DFT results

PBEsol gives ScTlTe2 [R3m] a volume of the unit cell (hexagonal axes, Z = 3) of 362.5 Å³. PET-OMAD-S (machine-learned potential) predicts that Ru [Im-3m] has a volume of the unit cell (2 atoms) of 27.44 Å³. optB88-vdW predicts that IrKS2 [R-3m] has a volume of the unit cell (hexagonal axes, Z = 3) of 290.2 Å³. r2SCAN+rVV10 predicts that CuPtS2 [P42/mmc] has a volume of the unit cell of 142.6 Å³, a number of formula units Z of 2 and a volume per atom of 17.83 Å³. r2SCAN predicts that Ti2O3F2 [I4_1/amd] has a volume of the unit cell (28 atoms) of 354.2 Å³. BEEF-vdW predicts that AlZnRh2 [P4/mmm] has a volume of the unit cell (4 atoms) of 55.20 Å³ and a volume per atom of 13.80 Å³. PBEsol gives ZnCu2GeSe4 [Fmm2] a volume of the unit cell (32 atoms) of 683.4 Å³. LDA gives Sn2Ag2Au [Pmma] a volume of the unit cell (10 atoms) of 204.6 Å³. PBEsol gives Sn2Pb2Au [Ccc2] a volume of the unit cell (Z = 4) of 532.7 Å³ and a volume per atom of 26.64 Å³. optPBE-vdW predicts that Cu4AgPt3 [Pmm2] has a volume of the unit cell of 115.3 Å³ and a number of atoms in the cell of 8. r2SCAN predicts that ZnBeO2 [P-4m2] has a volume of the unit cell (Z = 1) of 36.32 Å³. r2SCAN-L predicts that AgCs5I4 [I4/mmm] has a volume of the unit cell (20 atoms) of 1149 Å³. r2SCAN-L gives AmO2 [P42/mnm] a volume of the unit cell of 90.20 Å³ and a number of formula units Z of 2. PBEsol predicts that VTi3N3 [Cm] has a volume of the unit cell (14 atoms) of 143.4 Å³ and a volume per atom of 10.24 Å³. rVV10 predicts that Bi3SbSe3Te3 [R3m] has a volume of the unit cell (hexagonal axes, 30 atoms) of 971.8 Å³ and a volume per atom of 32.39 Å³. PBEsol gives BiCoTi [F-43m] a volume of the unit cell (12 atoms) of 210.5 Å³. HSE06 gives Hg2Cd2MgS5 [R3m] a volume of the unit cell (hexagonal axes) of 754.8 Å³ and a number of formula units Z of 3. PET-OMat-S (machine-learned potential) gives SnGe13 [I-4m2] a volume of the unit cell (28 atoms) of 695.3 Å³. r2SCAN predicts that Sc6AsSe5 [C2/m] has a volume of the unit cell of 491.5 Å³ and a number of atoms in the cell of 24. r2SCAN+D3(BJ) gives CS2 [P42/mnm] a volume of the unit cell (Z = 2) of 161.5 Å³. r2SCAN+rVV10 gives CrAlGeSe5 [P2/c] a volume of the unit cell (Z = 8) of 1633 Å³. mBEEF gives C [Fd-3m] a volume of the unit cell (8 atoms) of 44.89 Å³. r2SCAN+rVV10 predicts that SiAsSe [C2/m] has a volume of the unit cell of 291.8 Å³ and a number of atoms in the cell of 12. Stillinger-Weber (force field) predicts that Zn2SeTe [I-42d] has a volume of the unit cell of 409.7 Å³, a number of formula units Z of 4 and a volume per atom of 25.61 Å³.